1. I4/mmm Ca4Sb2O (001) grown on Fm-3m CaO (100): r²SCAN+rVV10 ideal work of separation (W_sep) 0.804 J/m², d_min (film–substrate) 2.37 angstrom, interface dipole potential step ΔV 1.58 eV
2. HfZr2Ir2PdAl3 in Amm2, No. 38: r2SCAN density of states at the Fermi level 0.42 per eV per atom
3. HfPtSe2Te2, neutral Pt-on-Hf antisite in a sheet, 36-atom cell, from the pure elements: PBEsol defect formation enthalpy ΔHf 2.21 eV
4. TiNb2GaC3 in R3m: PBEsol+DMFT maximum PM-phase persistent d-shell moment 0.170 Bohr magnetons, largest equal-time local magnetic moment of any d shell 1.696 Bohr magnetons, mass enhancement m*/m 1.121
5. YAgO2 in C2/m, No. 12: MACE-MPA-0 (machine-learned potential) (remark: without LO-TO splitting) highest Γ-point phonon frequency 542 cm⁻¹
6. Ta2NbSnS8 in Pmm2, No. 25: rVV10 lowest Γ-point phonon frequency excluding acoustic modes (imaginary reported as negative) -39.81 cm⁻¹
7. C17H19NO2 in Cc, No. 9: r²SCAN+rVV10 C 2p orbital occupancy per atom 2.8, barycentre of the filled part of the C 2p band referenced to the valence band edge Ev -4.87 eV, H 1s orbital occupancy per atom 0.7, barycentre of the filled part of the H 1s band referenced to the valence band edge Ev -5.61 eV, O 2p orbital occupancy per atom 4.6, barycentre of the filled part of the O 2p band referenced to the valence band edge Ev -4.25 eV
8. YZn2Al2 in I4/mmm, No. 139: r2SCAN electronic DOS in a window of about ±0.4 eV centered on the Fermi energy 0.259 states/eV per atom
9. LaNiSi2 in Cmcm: PBEsol+DMFT at 600 K with a fixed double counting magnetic-ion contribution to the states at the poorer edge of the DMFT gap (0 if there is no gap or a wide band sets it) 0.00 %
10. CrMnCo2 in P4/mmm, No. 123: r2SCAN wavelength of the dip in reflectivity 630 nm, reflectance at the local minimum of the reflection spectrum 49 %
11. BaSrMnSe3 in Pnma, No. 62, at 600 kelvin: r²SCAN+rVV10 frequency at 50% cumulative lattice thermal conductivity for 100 nm grains 46 cm⁻¹, frequency at 90% cumulative lattice thermal conductivity for 100 nm grains 108 cm⁻¹
12. YPdCu4 in P-6m2, No. 187: r2SCAN principal component of the electric field gradient at the yttrium site 9.61 ×10²¹ V/m², EFG asymmetry parameter η at the Y site 0.00, principal component of the electric field gradient at the palladium site -5.11 ×10²¹ V/m², EFG asymmetry parameter η at the Pd site 0.00, modulus of the palladium nuclear quadrupole coupling e²Qq/h 81.6 MHz, position of the highest-frequency peak in the palladium NQR spectrum 24.5 MHz